First-principles data

r²SCAN gives MnSr2S3 (Pnma, orthorhombic) an electron effective mass m* of 0.80 mₑ.
r²SCAN predicts that BiTiZr (I4/mmm, tetragonal) has a formation energy of -0.36 eV/atom.
r²SCAN gives Ti2InN (P63/mmc) (+1.6% biaxial strain in the (10-10) plane, other dimensions held) a mean density of states in a window of roughly ±0.2 eV centred on EF of 0.557 states/eV per atom, a ΔE vs. the undeformed cell of 7.676 meV/atom and a mean in-plane stress σ∥ (positive = tensile) of 5.417 GPa.
r²SCAN gives NiSrBN (P4/nmm, tetragonal) a mean Bader atomic volume of strontium of 16.3 Å^3, a mean Bader atomic volume of nickel of 13.0 Å^3, a mean Bader atomic volume of boron of 6.5 Å^3 and a mean Bader atomic volume of nitrogen of 16.8 Å^3.
HSE predicts that AuCoP (P4/nmm, tetragonal) has a formation energy of 0.05 eV/atom.
HSE06 + SOC predicts that holes in ordered Mg0.5Zn0.5Se (P-4m2, tetragonal) has a thermopower at 300 K for a doping level of 1e+18 cm⁻³ of 543 μV K⁻¹, a thermopower at 300 K for a doping level of 1e+19 cm⁻³ of 346 μV K⁻¹, a thermopower at 300 K for a doping level of 1e+20 cm⁻³ of 165 μV K⁻¹ and a thermopower at 300 K for a doping level of 1e+21 cm⁻³ of 55 μV K⁻¹.
r2SCAN+rVV10 with HSE06 band edges gives ZnSe(110) on CuInSe2(110) a valence band offset of ZnSe with respect to CuInSe2 of -0.634 eV and a conduction band offset of ZnSe with respect to CuInSe2 of 0.966 eV. When the interface of ZnSe with CuInSe2 is measured, the valence band offset is 0.7 eV (in size, ZnSe on CuInSe2, photoemission) and the conduction band offset is 0.84 eV (ZnSe's edge is the higher, from XPS valence offset and band gaps).
r²SCAN predicts that AlTcZr2 (Fm-3m, cubic) has a mass density of 6.87 g/cc, a cohesive energy (E_coh) of 5.73 eV/atom and a DOS(EF) of 0.488 per eV per atom.
r²SCAN gives Ga3Sc (P6_3/mmc, hexagonal) a PDOS(EF) of scandium 3d orbitals per eV per atom of Sc of 0.51, a PDOS(EF) of gallium 4s orbitals per eV per atom of Ga of 0.043 and a PDOS(EF) of gallium 4p orbitals per eV per atom of Ga of 0.18.
r2SCAN+D4 predicts that Ta2PtSe7 (C2/m) has an energy cost of exfoliation per unit area (ΔE_exf) of 18.3 meV Å⁻² and an exfoliation energy per unit area without the van der Waals term of 4.89 meV Å⁻².
r²SCAN gives Nb2SrF11 (Ibam, orthorhombic) a PDOS(EF) of strontium 4d orbitals per eV per atom of Sr of 0.006, a PDOS(EF) of niobium 4d orbitals per eV per atom of Nb of 0.45 and a PDOS(EF) of fluorine 2p orbitals per eV per atom of F of 0.024.
r²SCAN predicts that Ta2V (Cmcm) has a Fermi-level density of states of 0.52 per eV per atom.